DFT results

crystal, symmetry, functional, DOS(EF) [per eV per atom]
Nb5As4, I4/m, r2SCAN, 0.34
Ta2Ni9Ge, P4/mmm, r2SCAN, 0.69
KNiC2O6, "R-3, No. 148", r2SCAN+U, 0.19
Ga4Ir2CoSc, "R-3m, No. 166", r2SCAN, 0.48
ZnAu2Ag6, "C2/m, No. 12", r2SCAN, 0.25
La6Ge2AsS3, C2/m, r2SCAN+rVV10, 0.22
MnAsTe4, "P2/m, No. 10", r2SCAN+rVV10, 0.53
LaYPt10, Pmmm, r2SCAN, 0.64
AgPt2Pd, "P4/mmm, No. 123", r2SCAN, 0.94
AmSe2At2, "P-1, No. 2", r2SCAN+rVV10, 0.52
In2Ni4ZrHf, "P-6m2, No. 187", r2SCAN, 0.60
Zn2IrNb, "Pmmn, No. 59", r2SCAN, 0.25
RuFe3Sc2, "R-3m, No. 166", r2SCAN, 0.51
Zn4Rh5Cr, "P4/mmm, No. 123", r2SCAN, 0.53
Fe3VNb2, "P6_3/mmc, No. 194", r2SCAN, 0.54
WNb2, "I4/mmm, No. 139", r2SCAN, 0.99